{"compound": "La5Mo2O12", "space_group": "C2/m", "method": "r²SCAN+rVV10", "unit cell volume [Å³]": 576.1, "number of formula units Z": 2}
{"compound": "orthorhombic Cr2IrRh", "space_group": "Pmm2", "method": "r²SCAN", "cell volume V (Z = 1) [Å³]": 53.84, "volume per atom [Å³]": 13.46}